At the r²SCAN level, SrAlSi3 (I4mm, No. 107) shows a bulk modulus of 71 GPa. According to r²SCAN, Re3BC (P63mc, No. 186) has a bulk modulus of 401 GPa.